Calculations on Nb3Pt on an InP(100) substrate with r2SCAN yield an energy per unit interface area of 0.14 J/m^2.

Calculations on Sc5Sn3 on Si(001) with r2SCAN yield an energy per unit interface area of 0.37 J/m^2.

Calculations on V on SiGe(001) with r2SCAN yield an energy per unit interface area of 0.203 J/m^2.

With r2SCAN, we obtain for BaSi on O-terminated diamond(001) an energy per unit interface area of -4.02 J/m^2.

Calculations on VNi2Ga on 4H-SiC(0001) with r2SCAN yield an energy per unit interface area of 1.58 J/m^2.

With r2SCAN, we obtain for V3Ge on a GaP(100) substrate an energy per unit interface area of 0.01 J/m^2.

Calculations on MgCu2 on a 3C-SiC(100) substrate with r2SCAN yield an energy per unit interface area of 1.92 J/m^2.

Calculations on Y3Si5 on a Si(100) substrate, with Li segregated at the interface with r2SCAN yield an energy per unit interface area of 0.82 J/m^2.

Calculations on NiSb on a Ga2AsP(001) substrate with r2SCAN yield an energy per unit interface area of 0.93 J/m^2.

With r2SCAN, we obtain for MgIr2 on a 4H-SiC(000-1) substrate an energy per unit interface area of 0.88 J/m^2.

With r2SCAN, we obtain for Pt3In on AlP(001) an energy per unit interface area of 0.08 J/m^2.

Calculations on CoSn2 on a 6H-SiC(000-1) substrate with r2SCAN yield an energy per unit interface area of 1.24 J/m^2.

With r2SCAN, we obtain for Ti3AlC2 on a Si(111) substrate an energy per unit interface area of -0.82 J/m^2.

Calculations on HfPd3 on an AlGaN2(000-1) substrate with r2SCAN yield an energy per unit interface area of 1.85 J/m^2.

With r2SCAN, we obtain for Ti2N on SiGe(001) an energy per unit interface area of 1.15 J/m^2.

With r2SCAN, we obtain for MoRh3 on an AlGaN2(0001) substrate an energy per unit interface area of 1.38 J/m^2.

Calculations on RhSi on a GaAs(100) substrate with r2SCAN yield an energy per unit interface area of 1.33 J/m^2.

Calculations on MoP on a β-Ga2O3(100) substrate with r2SCAN yield an energy per unit interface area of 2.32 J/m^2.

Calculations on Ti5Sn3 on 6H-SiC(000-1) with r2SCAN yield an energy per unit interface area of 1.24 J/m^2.

Calculations on Hf4CuSi4 on a F-terminated diamond(110) substrate with r2SCAN yield an energy per unit interface area of -3.80 J/m^2.

With r2SCAN, we obtain for Ni2Si on Si(111), with segregated Ag an energy per unit interface area of 0.81 J/m^2.

Calculations on Hf5Si3 on an InP(100) substrate with r2SCAN yield an energy per unit interface area of -0.20 J/m^2.

Calculations on YPd3 on a ZnO(10-10) substrate with r2SCAN yield an energy per unit interface area of -0.07 J/m^2.

With r2SCAN, we obtain for ZrSi2 on 4H-SiC(0001) an energy per unit interface area of 1.79 J/m^2.